Computed values

MnGeO$_{4}$ (#109)
functional: r²SCAN+U
modulus of rigidity: 141 GPa
E-modulus: 356 GPa
Poisson coefficient: 0.26
crystallographic density D$_{x}$: 5.70 g cm⁻³
K: 247 GPa
universal elastic anisotropy index: 1.5

V$_{3}$Cr$_{8}$Al (#156)
functional: r2SCAN meta-GGA
modulus of rigidity: 84.2 GPa
E-modulus: 225 GPa
Poisson coefficient: 0.34
crystallographic density D$_{x}$: 6.66 g cm⁻³
K: 231 GPa
universal elastic anisotropy index: 0.14

Sc$_{3}$TiNi$_{4}$ (#123)
functional: r2SCAN meta-GGA
modulus of rigidity: 51.1 GPa
E-modulus: 135 GPa
Poisson coefficient: 0.32
crystallographic density D$_{x}$: 5.76 g cm⁻³
K: 127 GPa
universal elastic anisotropy index: 0.03

Si$_{4}$ON$_{4}$H$_{2}$ (#36)
functional: r²SCAN+D4
modulus of rigidity: 45 GPa
E-modulus: 106 GPa

YCo2Cu3 (P6/mmm)
functional: r2SCAN meta-GGA
modulus of rigidity: 53 GPa
E-modulus: 140 GPa

MgAlO(BO3) (Pnma)
functional: r2SCAN meta-GGA
modulus of rigidity: 92 GPa
E-modulus: 235 GPa

Ag$_{2}$CuNiF$_{6}$ (#14)
functional: r²SCAN+U
modulus of rigidity: 25.3 GPa
E-modulus: 68.9 GPa
Poisson coefficient: 0.36
crystallographic density D$_{x}$: 6.13 g cm⁻³
K: 83.8 GPa
universal elastic anisotropy index: 0.33

BaGa$_{2}$Si$_{4}$Te$_{12}$ (#97)
functional: GGA-PBEsol
modulus of rigidity: 10 GPa
E-modulus: 24 GPa

Mn3CoB4 (Pm)
functional: r2SCAN meta-GGA
modulus of rigidity: 176 GPa
E-modulus: 430 GPa
Poisson coefficient: 0.22
crystallographic density D$_{x}$: 6.79 g cm⁻³
K: 257 GPa
universal elastic anisotropy index: 0.27

Ta2MoS6 (P63/m)
functional: r²SCAN+rVV10
modulus of rigidity: 35 GPa
E-modulus: 87 GPa

MnGa2S4 (I-4)
functional: r2SCAN meta-GGA
modulus of rigidity: 24 GPa
E-modulus: 62 GPa

HfPd$_{5}$Cu$_{2}$ (#139)
functional: r2SCAN meta-GGA
modulus of rigidity: 68.4 GPa
E-modulus: 182 GPa
Poisson coefficient: 0.33
crystallographic density D$_{x}$: 12 g cm⁻³
K: 183 GPa
universal elastic anisotropy index: 1.4

Sr$_{2}$IrPtAl$_{4}$ (#38)
functional: r2SCAN meta-GGA
modulus of rigidity: 38.7 GPa
E-modulus: 96.9 GPa
Poisson coefficient: 0.25
crystallographic density D$_{x}$: 6.24 g cm⁻³
K: 61.7 GPa
universal elastic anisotropy index: 1.0

LaPt5Ga2 (Immm)
functional: r2SCAN meta-GGA
modulus of rigidity: 58.7 GPa
E-modulus: 158 GPa
Poisson coefficient: 0.34
crystallographic density D$_{x}$: 14.7 g cm⁻³
K: 165 GPa
universal elastic anisotropy index: 0.39

Sr5OSe4 (I4)
functional: r²SCAN+rVV10
modulus of rigidity: 31.1 GPa
E-modulus: 76.5 GPa
Poisson coefficient: 0.23
crystallographic density D$_{x}$: 4.58 g cm⁻³
K: 47.0 GPa
universal elastic anisotropy index: 0.39

Y$_{3}$RuCu$_{2}$ (#123)
functional: r2SCAN meta-GGA
modulus of rigidity: 40.9 GPa
E-modulus: 106 GPa
Poisson coefficient: 0.29
crystallographic density D$_{x}$: 6.71 g cm⁻³
K: 85.5 GPa
universal elastic anisotropy index: 0.09